{"formula": "Ni₃Se₂(101̄1) [R32]/Hf₂Ge(101) [I4/mcm]", "xc": "r2SCAN+rVV10", "work of separation [J/m²]": 2.88, "shortest distance across [Å]": 2.28, "contact potential [eV]": 1.09}
{"formula": "SnS₂(0001) [P3̄m1]/Bi₂Te₂Se(0001) [R3̄m]", "xc": "r2SCAN+rVV10", "work of separation [J/m²]": 0.219, "shortest distance across [Å]": 3.58, "interface dipole [eV]": 0.171}
{"formula": "Bi(0001)/TiO2-terminated SrTiO₃(001) (cubic perovskite structure) interface", "xc": "r2SCAN+rVV10", "remark": "this method failed a lab check: a work of adhesion's change between two substrates", "work of separation [J/m²]": 0.41, "work of adhesion (at most twice the metal's surface energy) [J/m²]": 0.41, "contact angle [degrees]": 71}
{"formula": "TaAs(103) [I4₁md]/YSe(100) [Fm3̄m], coincidence cell 2", "xc": "r2SCAN+rVV10", "work of separation [J/m²]": 1.55, "shortest distance across [Å]": 2.69, "contact potential [eV]": 2.10}
{"formula": "Ti(0001)/YOF(0001) (rhombohedral oxyfluoride structure) interface", "xc": "r2SCAN+rVV10", "remark": "this method failed a lab check: a work of adhesion's change between two substrates", "work of separation [J/m²]": 1.03, "work of adhesion (at most twice the metal's surface energy) [J/m²]": 1.03, "contact angle [degrees]": 125}
{"formula": "Pnma GdScO3(110) on R-3 CaPdF6(01-12)", "xc": "r2SCAN+rVV10", "work of separation [J/m²]": 1.01, "shortest distance across [Å]": 2.14, "interface dipole [eV]": -1.07}
{"formula": "Cu₂CdGeSe₄(001) [I4̄2m]/PdS₂(001) [Pbca]", "xc": "r2SCAN+rVV10", "work of separation [J/m²]": 0.532, "shortest distance across [Å]": 2.24, "interface dipole [eV]": -0.0915}
{"formula": "Fm-3m PbTe(100) on Fd-3m Ge(100)", "xc": "r2SCAN+rVV10", "work of separation [J/m²]": 0.859, "shortest distance across [Å]": 2.67}